Computed values

Task: estimate the GGA-PBEsol result for intermetallic Pd4AgAuSn2 [P4/nmm, no. 129].
Answer: mean density of states in a window of roughly ±0.4 eV centred on EF 0.403 states/eV per atom

Task: estimate the r2SCAN meta-GGA result for sodium uranium neptunium nitride (Na3UNp2N6) [C2/m, no. 12].
Answer: mean Na Bader volume 9.1 Å³, mean U Bader volume 15.9 Å³, mean Np Bader volume 17.2 Å³ and mean N Bader volume 16.9 Å³

Task: estimate the r²SCAN, against HSE06's band edges result for the N self-interstitial in Al7BN8 [Cm, no. 8].
Answer: defect donor level below the conduction band edge 3.61 eV, energy of the defect's acceptor level (E_VBM = 0) 2.66 eV and deepest defect transition level, from the nearer of the VBM and CBM 2.43 eV

Q: What does r2SCAN meta-GGA give for S substituting for N in SrTaNO2 [I4cm] (1 in 8)?
A: The cell parameter a is 5.608 Å, the length of lattice vector c is 8.558 Å, the ⟨dNN⟩ at the dopant site is 2.463 Å and the change in average atomic volume is 2.158 %.

Task: estimate the r²SCAN+U+rVV10 result for rubidium tin vanadium fluoride (RbSn2VF8) [P-1, no. 2].
Answer: hull distance 21 meV/atom, D_calc 4.49 g/cm³ and formation energy per atom including spin-orbit coupling -2.797 eV per atom

Q: What does r2SCAN meta-GGA give for Ba3GeO5 [P4/ncc, no. 130]?
A: The K/μ is 1.64, the compressional wave velocity is 4.35 km/s, the shear wave velocity is 2.52 km/s, the Debye sound velocity vD is 2.80 km/s, the Debye temperature is 321 K and the glass limit of κ_lat is 0.78 W/m-K.

Task: estimate the r2SCAN meta-GGA result for Mo2Ag6O7ClF3 [P3m1, no. 156] (remark: signs depend on the cell's orientation).
Answer: piezoelectric stress coefficient e15 -0.16 C m⁻², piezoelectric stress coefficient e22 0.01 C m⁻², piezoelectric stress coefficient e31 0.03 C m⁻² and piezoelectric stress coefficient e33 0.04 C m⁻²

Task: estimate the GGA-PBEsol result for intermetallic Ta2WMo [P4mm, no. 99].
Answer: Debye temperature derived from elastic moduli 337.2 K

Task: estimate the MACE-MPA-0 (machine-learned potential) result for the Al3GaAs3Sb(11-20) surface [P3m1, no. 156] (slab thickness = 10.2 Å).
Answer: surface energy γ 0.50 J/m2

Task: estimate the r2SCAN meta-GGA result for ScGe2TaO8 [I-4m2].
Answer: ΔEf -2.57 eV per atom

Task: estimate the PBE0 result for scandium aluminum nitride (ScAlN2) [R-3m, no. 166].
Answer: V/N 9.8 A^3/atom

Q: What does HSE06 hybrid DFT give for Na2TlNbO4 [I-42m] (-1% biaxial strain in the (110) plane)?
A: The cell parameter a is 5.873 Å, the length of lattice vector c is 7.803 Å, the D_calc is 5.027 g/cm³, the mean nearest-neighbour distance is 2.088 Å, the minimum first-shell distance around Tl is 2.821 Å and the largest Tl–ligand distance in the first coordination shell is 3.266 Å.

Task: estimate the r²SCAN+SOC result for intermetallic TiFeNiRh [Pmmm, no. 47].
Answer: m_orb(Ti) for M ∥ a -0.008 μB and orbital moment μL of Ti for b-axis magnetisation -0.007 μB

Task: estimate the r²SCAN+SOC result for n-type conduction in β-Ga2O3.
Answer: thermopower S with 1e+18 carriers/cm³ at 900 K -466 uV/K, thermopower S with 1e+19 carriers/cm³ at 900 K -272 uV/K and thermopower S with 1e+20 carriers/cm³ at 900 K -107 uV/K

Q: What does r²SCAN+rVV10 give for promethium selenide (PmSe) [Fm-3m, no. 225]?
A: The K0 is 84 GPa.

Q: What does r²SCAN+rVV10 give for ThO2(110) covered by CoAl(110) (remark: this method failed a lab check: a work of adhesion's change between two substrates)?
A: The interfacial cleavage energy is 1.10 J/m2, the work of adhesion (limited to the metal's work of cohesion) is 1.10 J/m2 and the wetting angle is 126 °.

Q: What does r²SCAN+rVV10 give for CsCaTbBr6 [P-31c]?
A: The energy separation ΔE to the next valence band is 0.00 eV.

Q: What does r2SCAN meta-GGA give for intermetallic TiIr2 [Cmmm, no. 65]?
A: The V/N is 14.6 A^3/atom.

Q: What does r2SCAN meta-GGA give for In5CuNi35Ta5Te4 [Amm2, no. 38]?
A: The weighted surface energy of the Wulff shape is 0.60 J/m2, the relative area of the most exposed facet family in the Wulff construction is 78 %, the Wulff shape flatness is 7.27, the particle elongation (Gibbs–Wulff construction) is 1.01, the degree of sphericity of the equilibrium crystal habit is 0.52 and the E_f of a 5 nm nanoparticle is -0.075 eV per atom.

Q: What does r²SCAN+U give for RbMnCl3·2H2O [P-1]?
A: The calculated E_gap is 4.56 eV.

Q: What does r²SCAN+U+rVV10 give for cesium mercury manganese chloride (Cs3HgMn2Cl9) [R-3m, no. 166]?
A: The me* (∥ ab) is 0.71 m_0 and the electron mass parallel to the c-axis is 0.74 m_0.

Q: What does r²SCAN+rVV10 give for inverse trirutile WCr2O6 [P42/mnm, no. 136]?
A: The ΔEf is -2.44 eV per atom.

Task: estimate the OFR2 result for C8H10 [P21/c, no. 14] (at p = 4 GPa) (remark: doubtful).
Answer: harmonic average of the effective mass of holes over crystal directions 3.702 m_0

Q: What does r2SCAN meta-GGA give for intermetallic Sr4Mg3Ir2 [C2/m, no. 12]?
A: The interband contribution to ε2 at 0.5 eV is 61, the interband contribution to ε2 at 0.75 eV is 39, the interband contribution to ε2 at 1 eV is 25, the interband contribution to ε2 at 1.25 eV is 20, the interband contribution to ε2 at 1.5 eV is 18 and the interband contribution to ε2 at 2 eV is 9.9.